Computed values

Task: estimate the revTPSS result for CuMnO2 [C2/m] (remark: in its own antiferromagnetic order).
Answer: total spin moment 0.00 μB/formula unit

Q: What does r2SCAN give for RbYMo2O8 [Pbcn]?
A: The net moment per formula unit is 0.00 μB.

Task: estimate the r2SCAN+U result for In2TiF6 [P-3m1].
Answer: net moment 0.00 μB per formula unit

Task: estimate the r2SCAN result for Hf8GeSi7 [Pm].
Answer: magnetic moment per formula unit 0.00 μB